Simulation summary

| compound | space group | case | theory | remark | result | measured |
|---|---|---|---|---|---|---|
| orthorhombic Cs2TiSe3 | Cmcm | - | DFT (r2SCAN) | - | rigidity modulus 10 GPa; tensile modulus 27 GPa | - |
| YFe4B2 | Cmmm | - | DFT (r2SCAN) | - | average partial charge on yttrium by Bader partitioning 1.70 e; average partial charge on iron by Bader partitioning 0.07 e; average partial charge on boron by Bader partitioning -0.99 e | - |
| tetragonal GdYS2F2 | P4mm | - | DFT (r2SCAN) | - | m*_DOS (electrons) 0.48 m₀; 300 K effective density of conduction-band states NC 8.5e+18 per cm³; ΔE to next CB (same spin) 0.98 eV; effective hole mass 0.73 m₀; valence-band density-of-states effective mass 1.9 m₀; effective valence band density of states (300 K) 6.7e+19 per cm³ | - |
| monoclinic K2Ce3S6 | C2/m | - | hybrid DFT (HSE06) | - | calculated energy gap 1.37 eV | - |
| tetragonal NaH2N | P-421m | - | HSE06+D3(BJ) | - | calculated minimum direct band gap 4.283 eV | - |
| MgSnP2 | I-42d | Sn vacancy, in the growth that favours it most | r2SCAN with HSE06 band edges | further charges may be stable | formation energy E_f of the defect with charge +2 for a Fermi level at the top of the valence band 1.13 eV; formation energy E_f of the defect with charge +1 for a Fermi level at the top of the valence band 1.62 eV; formation energy E_f of the defect with charge 0 for a Fermi level at the top of the valence band 2.20 eV; formation energy E_f of the defect with charge -1 for a Fermi level at the top of the valence band 4.32 eV; formation energy E_f of the defect with charge -2 for a Fermi level at the top of the valence band 6.28 eV; formation energy E_f of the defect with charge -3 for a Fermi level at the top of the valence band 9.04 eV | - |
| LiIrB | Fddd | (010) surface, ending in 2 Li over B | DFT (r2SCAN) | - | vacuum work function 3.28 eV | - |
| a-In–Sn–Zr–O (24.7 at.% In, 8.6 at.% Sn, 4.1 at.% Zr and 62.5 at.% O) | - | - | r2SCAN+rVV10 | a learned potential made the glass; this method failed its lab check; its conductivities tend to be low | Allen-Feldman thermal conductivity at 600 K 0.940 W/(m K) | - |
| monoclinic CrSnO4 | P21/c | absolute temperature 300 K | r2SCAN+U | - | lattice thermal conductivity along the a axis within a single 100 nm grain 8.7 W/(m K); b-axis lattice thermal conductivity of a single 100 nm grain 8.5 W/(m K); κL ∥ c (within one 100 nm grain) 10 W/(m K) | - |
| orthorhombic NiPdIn2 | Pmm2 | +0.5% (001) biaxial strain | DFT (PBEsol) | - | atomic volume 16.1 Å^3/atom | - |
| Cs2SrU3Se8 | R3m | - | r2SCAN+rVV10 | - | Sr-site Vzz 3.55 ×10²¹ V/m²; (Vxx − Vyy)/Vzz at the Sr site 0.00; abs(CQ) for Sr 26.2 MHz; position of the highest-frequency peak in the strontium NQR spectrum 4.36 MHz | - |
| TiOCl | Pmmn | - | r2SCAN+U+rVV10 | - | Ti-site Vzz 1.94 ×10²¹ V/m²; (Vxx − Vyy)/Vzz at the Ti site 0.96; abs(CQ) for Ti 11.6 MHz; position of the highest-frequency peak in the titanium NQR spectrum 2.24 MHz; O-site Vzz -1.70 ×10²¹ V/m²; (Vxx − Vyy)/Vzz at the O site 0.24 | - |
| hexagonal Ti3Ta3Mn6Ge5Si | P-62m | double counting: fixed, bands: r2scan, kelvin: 600 | r2SCAN+DMFT at 600 K with a fixed double counting, paramagnetic | - | DMFT gap in the paramagnetic phase 0.0 eV; largest long-lived local moment along one axis in paramagnetic DMFT 0.79 Bohr magnetons; maximum root-mean-square z component of the instantaneous local moment in DMFT 2.13 Bohr magnetons | - |
| wurtzite gallium nitride | P63mc | As_N–As_N | DFT (r2SCAN) | - | binding energy Eb (isolated defects minus complex) for As_N^• + As_N^• ⇌ (As_N–As_N)^•• 1.14 eV; binding energy Eb (isolated defects minus complex) for As_N^× + As_N^• ⇌ (As_N–As_N)^• 0.68 eV; binding energy Eb (isolated defects minus complex) for As_N^× + As_N^× ⇌ (As_N–As_N)^× -0.03 eV | - |
| monoclinic Hf3SnO8 | P2 | - | r2SCAN + spin-orbit coupling | - | valence-band spin splitting 0.00 meV; conduction-electron spin splitting 6 meV; conduction band spin splitting parameter αc 0.13 eV Å | - |
| orthorhombic AgMnO3 | Cmmm | - | r2SCAN+U | elastically unstable | elastic constant C44 -5.2 GPa; elastic constant C55 59.5 GPa; elastic constant C66 117 GPa | - |
| defect chalcopyrite cadmium indium telluride | I-4 | - | revPBE | - | calculated direct band gap 0.91 eV | smallest direct gap = 1.25 eV |
| NaLaScNbO6 | R3 | - | hybrid DFT (HSE06) | - | calculated energy gap 5.58 eV | - |
| diamond (carbon) | - | C_i–P_C | hybrid DFT (HSE06) | the host may rearrange around P_C–C_i(-1) | binding energy Eb (isolated defects minus complex) for P_C^× + C_i′ ⇌ (P_C–C_i)′ 5.80 eV | - |
| tetragonal Pd2MnIn | P4/mmm | - | DFT (r2SCAN) | - | CIELAB lightness L* 75; a* coordinate in CIELAB color space -1; yellowness (b*) -3; CIELAB chroma C* 3 | - |
| trigonal K2Al2Sb2O7 | P-3m1 | - | DFT (r2SCAN) | - | rms thermal displacement of K atoms parallel to c at 298 K 0.133 Å; rms displacement of K perpendicular to c at 298 K 0.137 Å; rms thermal displacement of Al atoms parallel to c at 298 K 0.114 Å; rms displacement of Al perpendicular to c at 298 K 0.086 Å; rms thermal displacement of Sb atoms parallel to c at 298 K 0.101 Å; rms displacement of Sb perpendicular to c at 298 K 0.099 Å | - |
| orthorhombic Fe3Co3Ni2 | Immm | - | DFT (r2SCAN) | - | bulk elastic modulus 200 GPa | - |
| tetragonal SrMgPdGe2 | I-4m2 | - | DFT (r2SCAN) | - | atomic volume 20.8 Å^3/atom | - |
| monoclinic RuSbO4 | P2/c | - | DFT (r2SCAN) | - | max. atomic-sphere spin moment ms 0.63 Bohr magnetons | - |